compound  symmetry  case  theory  result
ScMgZrAg  P4mm  -  DFT (r2SCAN)  free-carrier plasma frequency 3.79 eV; root mean square (RMS) electron velocity on the Fermi surface 3.80 ×10⁵ m/s; bulk resistivity × electron mean free path 14.8 ×10⁻¹⁶ Ω m²; lowest plasma frequency ωp 3.01 eV; Drude plasma energy (maximum over directions) 4.13 eV; resistivity–mean free path product along the best axis 12.4 ×10⁻¹⁶ Ω m²
C14 Mg2Sr  P6_3/mmc  (10-11)-oriented surface, terminated by a half-occupied layer of Mg, with Mg and Sr beneath  DFT (r2SCAN)  out-of-plane displacement of outer magnesium atoms (positive away from the slab centre) -0.34 Å